Simulation summary

cubic In2O3, oxygen–oxygen defect pair (O_i–O_i) by HSE => complex binding energy (energy cost of separating the pair) for Fermi level at the host's own trapped hole's level -1.14 eV, complex binding energy (energy cost of separating the pair) for Fermi level in the middle of the gap 0.20 eV, complex binding energy (energy cost of separating the pair) for Fermi level at the conduction band minimum 0.06 eV, complex binding energy (energy cost of separating the pair) for neutral pair from neutral constituents 0.20 eV
baddeleyite-type HfO2, zirconium–fluorine defect pair (Zr_Hf–F_i) by HSE (remark: the host may rearrange around Zr_Hf–F_i(0); Zr_Hf–F_i can rearrange into a lower defect; the host may rearrange around F_i(0); F_i can rearrange into a lower defect) => complex binding energy (energy cost of separating the pair) for (Zr_Hf-F_i)^{×} formed from Zr_Hf^{×} + F_i^{×} 0.05 eV
InGaZnO4 in P2/m, Al on Zn's site next to Ga on Zn's site, an ordered alloy by PBE0 => complex binding energy (energy cost of separating the pair) for (Al_Zn-Ga_Zn)^{••} formed from Al_Zn^{•} + Ga_Zn^{•} -0.43 eV
ZrHfO4 in Pc, lanthanum–titanium defect pair (La_Zr–Ti_Hf), ordered alloy by HSE => complex binding energy (energy cost of separating the pair) for (La_Zr-Ti_Hf)^{×} formed from La_Zr^{×} + Ti_Hf^{×} 0.37 eV, complex binding energy (energy cost of separating the pair) for (La_Zr-Ti_Hf)′ formed from La_Zr′ + Ti_Hf^{×} 0.24 eV, complex binding energy (energy cost of separating the pair) for (La_Zr-Ti_Hf)′′ formed from La_Zr′ + Ti_Hf′ 0.04 eV, complex binding energy (energy cost of separating the pair) for (La_Zr-Ti_Hf)′′′ formed from La_Zr′ + Ti_Hf′′ -0.17 eV
quartz (SiO2) in P3_221, arsenic–fluorine defect pair (As_Si–F_i) by r²SCAN (remark: the host may rearrange around As_Si–F_i(-2); F_i can rearrange into a lower defect) => complex binding energy (energy cost of separating the pair) for (As_Si-F_i)′′ formed from As_Si′ + F_i′ -0.47 eV
cubic ZnTe, vacancy–hydrogen defect pair (V_Zn–H_i) by HSE => complex binding energy (energy cost of separating the pair) for (V_Zn-H_i)^{×} formed from V_Zn′ + H_i^{•} 1.19 eV, complex binding energy (energy cost of separating the pair) for (V_Zn-H_i)′ formed from V_Zn′′ + H_i^{•} 1.48 eV
4H-SiC in P6_3mc, boron–oxygen defect pair (B_C–O_i) by HSE => complex binding energy (energy cost of separating the pair) for Fermi level at the valence band maximum 3.20 eV, complex binding energy (energy cost of separating the pair) for Fermi level in the middle of the gap 1.09 eV, complex binding energy (energy cost of separating the pair) for Fermi level at the conduction band minimum -0.71 eV, complex binding energy (energy cost of separating the pair) for neutral pair from neutral constituents 1.77 eV
wurtzite GaN in P6_3mc, carbon–phosphorus defect pair (C_Ga–P_N) by HSE (remark: C_Ga–P_N(+1) can rearrange into a lower defect; C_Ga–P_N can rearrange into a lower defect) => complex binding energy (energy cost of separating the pair) for (C_Ga-P_N)^{•} formed from C_Ga^{•} + P_N^{×} 1.63 eV
ZrSiO4 in I4_1/amd, lanthanum–nitrogen defect pair (La_Zr–N_O) by HSE (remark: La_Zr–N_O(+3) may not be converged; the host may rearrange around La_Zr–N_O(+3); the host may rearrange around N_O(+4)) => complex binding energy (energy cost of separating the pair) for (La_Zr-N_O)^{•••} formed from La_Zr′ + N_O^{••••} 1.24 eV
α-Al2O3 in R-3c, carbon–copper defect pair (C_O–Cu_i) by PBE0 (remark: C_O–Cu_i(+5) can rearrange into a lower defect; C_O–Cu_i(+5) may not be converged; the host may rearrange around C_O–Cu_i(+5); a level of C_O–Cu_i may be missing) => complex binding energy (energy cost of separating the pair) for (C_O-Cu_i)^{•••••} formed from C_O^{•••} + Cu_i^{••} -0.88 eV
zinc-blende GaAs, magnesium–lithium defect pair (Mg_Ga–Li_i) by HSE => complex binding energy (energy cost of separating the pair) for (Mg_Ga-Li_i)^{×} formed from Mg_Ga′ + Li_i^{•} 0.36 eV
sinoite (Si2N2O), fluorine–vacancy defect pair (F_O–V_Si) by HSE (remark: the host may rearrange around F_O–v_Si(0); the host may rearrange around F_O(0); v_Si can rearrange into a lower defect) => complex binding energy (energy cost of separating the pair) for neutral pair from neutral constituents 5.50 eV